Computed values

Y2PdGe (Amm2, #38) / DFT (r2SCAN) / volume of the conventional unit cell (8 atoms): 182.9 Å³
Li3PS4 (Pna21, #33) / DFT (r2SCAN) / volume of the conventional unit cell: 650.6 Å³ / number of formula units Z: 4
Au3Ag2Sn (C2/m) / DFT (r2SCAN) / volume of the conventional unit cell (12 atoms): 222.1 Å³
Ni3O (P6322, #182) / DFT-PBEsol / volume of the conventional unit cell (8 atoms): 79.40 Å³